DFT results

DFT (r2SCAN) gives LiAsTeO₆ (P-31c) an enthalpy of formation of -1.37 eV per atom.

r²SCAN0 gives thorium dioxide (Fm-3m) an enthalpy of formation of -4.29 eV per atom. Measurements on it find a formation enthalpy of -1227 kJ/mol (thorianite, cubic, 298 K).

r²SCAN+rVV10 gives C₉H₆F₃N (P2₁/c) an enthalpy of formation of -0.36 eV per atom.

r²SCAN+rVV10 gives BaAsSe3 (P21/c) an enthalpy of formation of -1.09 eV per atom.